Simulation summary

Calculations on holes in chalcopyrite MgSiAs2 in I-42d, no. 122 with PBEsol on HSE06 bands with spin–orbit coupling yield an a-axis drift mobility (300 K) of 340 cm²/Vs and a c-axis drift mobility (300 K) of 670 cm²/Vs.

With DFT (r2SCAN), we obtain for orthorhombic CuSc3O6 in Pbam, no. 55 a net magnetization of 0.00 Bohr magnetons per atom.

With hybrid DFT (HSE06), we obtain for orthorhombic CaZr2TeO8 in Cmmm, no. 65 (ε_biax = +3% in the (001) plane, all other strains zero) a lowest Γ-point phonon frequency excluding acoustic modes (imaginary reported as negative) of 85.36 1/cm.

With DFT (r2SCAN), we obtain for trigonal Co2PtSb6 in P-31m, no. 162 an unscreened free-electron (Drude) plasma energy of 3.52 eV, a minimum unscreened plasma energy over polarizations of 3.26 eV, a lowest plasmon frequency of 16.83 eV, a percentage of solar radiation absorbed by an opaque slab of 44 %, a luminous transmittance of a 10 nm thick film of 11 % and a hyperbolic window width of 0.00 eV.

With r2SCAN+U, we obtain for cubic Rb2NiF6 in Fm-3m, no. 225 a vibrational free energy F_vib at T = 50 K of 50 meV per atom, a vibrational free energy F_vib at T = 100 K of 46 meV per atom, a vibrational free energy F_vib at T = 200 K of 29 meV per atom, a vibrational free energy F_vib at T = 298 K of 4 meV per atom, a vibrational free energy F_vib at T = 600 K of -113 meV per atom and a vibrational free energy F_vib at T = 1000 K of -324 meV per atom.

With DFT (PBEsol), we obtain for tetragonal Ba3Sc2Cr2As2O5 in I4/mmm, no. 139 an electron-phonon resistivity at 300 K of 280.0 μΩ-cm.

Calculations on a film of rhombohedral cesium dichloroiodide (01-12) on tetragonal Cu2HgSiTe4(103) with r2SCAN+rVV10 with HSE06 band edges yield a valence band offset Ev(CsICl2) − Ev(Cu2HgSiTe4) of -1.68 eV and a conduction band offset Ec(CsICl2) − Ec(Cu2HgSiTe4) of 0.828 eV.

Calculations on the (010) surface plane of triclinic BiTe2Br4 in P-1, no. 2 (outermost layer Te, subsurface Br, from the bulk band edges) with r2SCAN+rVV10 yield a VBM depth below vacuum of 6.30 eV.

Calculations on tetragonal ZrO2 (+2% [001] uniaxial strain) with DFT (r2SCAN) yield an average strain perpendicular to the loading direction of -0.197 %.

Calculations on monolayer WSSe (Se side down) on VN(100) with r2SCAN+rVV10 with HSE06 band edges (remark: this method failed a lab check: a barrier's change between two contacts, against spectra) yield a Schottky barrier to the conduction band of 0.565 eV and a Schottky barrier to the valence band of 1.365 eV.

Calculations on tetragonal Ca2NiAl4Si2 in I4/mmm, no. 139 with DFT (r2SCAN) yield a L* of 76, a CIELAB a* (+ red, − green) of -2, a color parameter b* of -2 and a C* (CIELAB color) of 3.

With r2SCAN+rVV10, we obtain for monoclinic C10H10N8 in P21/c, no. 14 a K/G of 1.78, a speed of sound (longitudinal) of 4.32 km/s, a shear wave velocity of 2.45 km/s, a mean sound speed of 2.72 km/s, a characteristic Debye temperature Θ of 387 K and a minimum lattice thermal conductivity of 1.2 W/m-K.